* Na2GaAlSe4 (sodium gallium aluminum selenide) in I-4: r²SCAN+rVV10 Al quadrupolar coupling constant C_Q (absolute value) 5.12 MHz, highest NQR transition frequency for Al 1.53 MHz, Se-site V_zz 18.7 ×10²¹ V/m², asymmetry parameter η of the Se EFG tensor 0.85
* Ti2SiAsTe2 in P-4m2: r²SCAN+rVV10 calculated 1L band gap 0.00 eV
* GdAgTe2 in P-421m: r2SCAN (remark: doubtful: it includes the strain energy of another functional's geometry) E_f -1.06 eV per atom
* SrSc2O4 (strontium scandium oxide) in Cmcm, (0 0 1) face, O-terminated, with Sc beneath and, on the other side, SrO-terminated, with O beneath: r2SCAN surface energy averaged over both terminations 1.29 J/m2, energy of occupied surface states above the valence band maximum 0.17 eV, mean tensile surface stress averaged over in-plane directions -0.4 N/m
* CaLaGa3O7 in Cmm2: r2SCAN shortest Ga–O distance 1.80 Å, shortest Ca–O distance 2.41 Å, shortest La–O distance 2.46 Å
* intermetallic Ca3HfPt4 in P4/mmm: r2SCAN orbital-resolved DOS at E_F for Ca 3d (eV⁻¹ per Ca atom) 0.20, orbital-resolved DOS at E_F for Hf 5d (eV⁻¹ per Hf atom) 0.91, orbital-resolved DOS at E_F for Pt 5d (eV⁻¹ per Pt atom) 0.21
* AlGaTe2 (aluminum gallium telluride) in P4/nmm, biaxial ε_∥ = -0.5%, (001) plane: HSE06 volume 24.6 Å³/atom
* Sr2LuBiO6 (strontium lutetium bismuth oxide) in C2/m, biaxial ε_∥ = -1.6%, (010) plane: r2SCAN (remark: doubtful) hole effective mass m_h* harmonically averaged over directions 1.459 mₑ
* BaP in Pbca, at 600 K: r²SCAN+rVV10 phonon frequency at which cumulative κ_lat reaches 50% of the total 37 cm⁻¹, phonon frequency at which cumulative κ_lat reaches 90% of the total 75 cm⁻¹
* intermetallic Nb2AuSn in I4/mmm: r2SCAN 450 nm reflectance 52 %, 550 nm reflectance 52 %, 633 nm reflectance 51 %, 650 nm reflectance 52 %
* YP(100) [Fm-3m] on an Al(100) [Fm-3m] substrate: r²SCAN+rVV10 work of separation 1.29 J/m2, shortest nearest-neighbour distance across the interface 2.43 Å, V_CPD -0.272 eV
* InAlO3 (indium aluminum oxide) in P2_1/c: r²SCAN+rVV10 net magnetization 0.00 μB/atom
* C14H15Cl2HgN3 in P-1: HSE06 calculated minimum direct energy gap 2.52 eV, calculated band gap including spin-orbit coupling 2.48 eV, calculated direct band gap with SOC 2.52 eV
* Ni4Sc3Ge2Si2 in Immm: r2SCAN maximum ρλ over the transport axes 33.8 ×10⁻¹⁶ Ω m²
* Lu2WO6 (lutetium tungsten oxide) in P2/c, (0 1 3) face, terminated by a half-occupied layer of O, with O beneath: r2SCAN energy of occupied surface states above the valence band maximum 0.55 eV, direction-averaged surface stress (tensile positive) 2.4 N/m
* CsIrTe2 (cesium iridium telluride) in R3m: r²SCAN+rVV10 shortest Ir–Te distance 2.70 Å, shortest Cs–Te distance 3.69 Å